First-principles data

V3Co2PN (space group Fd-3m)
functional: r²SCAN
K_0: 270 GPa

monoclinic ZrO2 (space group P2_1/c), Ti_{Zr}-Sc_{Zr} complex
functional: HSE06
remark: the host may rearrange around Sc_Zr–Ti_Zr(+1)
(+1/0) level relative to the valence band maximum: 0.41 eV
(+1/0) level's depth below the conduction band minimum: 4.79 eV

Sc5Pt2Sb (space group I4/mcm)
functional: r²SCAN
energy width ΔE of the hyperbolic window: 0.00 eV
⟨ε_2^inter⟩ (800–2500 nm): 37

Hf2ZrNi (space group P4/mmm)
functional: SevenNet-0 (machine-learned potential)
atomic volume: 19 A^3/atom

PbCu2SiS4 (space group P3_221)
functional: r²SCAN
ratio of bulk to shear moduli (K/G): 2.25
v_l: 4.35 km s⁻¹
shear wave velocity: 2.30 km s⁻¹
Debye sound velocity v_D: 2.57 km s⁻¹
Debye temperature: 281 K
theoretical minimum κ_L: 0.67 W/(m K)

Ba2Y2O5 (space group C2/m), on the lattice of Ba2Sc2O5
functional: HSE06
threshold energy for strong absorption (10 per micrometer): 5.910 eV
reflectance at 589 nm: 10.40 %
refractive index at 589 nm: 1.952
extinction coefficient at 589 nm: 0.000
refractive index at 193 nm: 2.528
extinction coefficient at 193 nm: 0.309

BaCdAsF (space group P4/nmm), conduction electrons
functional: r2SCAN+SOC
S (900 K, doping 1e+18 cm⁻³): -518 μV K⁻¹
S (900 K, doping 1e+19 cm⁻³): -323 μV K⁻¹
S (900 K, doping 1e+20 cm⁻³): -146 μV K⁻¹

La3Nb2P2N4 (space group I4/mmm)
functional: r²SCAN
calculated band gap: 0.0 eV

K4CdCl6 (space group R-3c)
functional: r2SCAN+rVV10
mean Bader effective charge Q_B of K: 0.86 e
mean Bader effective charge Q_B of Cd: 1.19 e
mean Bader effective charge Q_B of Cl: -0.77 e

Cu4Au2Zn (space group I4/mmm)
functional: r²SCAN
absolute value of the nuclear quadrupole coupling constant of zinc: 6.96 MHz
max. NQR freq. (Zn): 2.09 MHz

GeNbTe (space group P4/nmm)
functional: HSE06
calculated band gap: 0.0 eV

ordered Rb1.5Na0.5Te (space group Ibam)
functional: r2SCAN+rVV10 shifted to the HSE06 gap
refractive index for 589 nm light polarised parallel to the a-axis: 2.13
refractive index n_b at 589 nm: 2.14
RI at 589 nm (along c): 2.11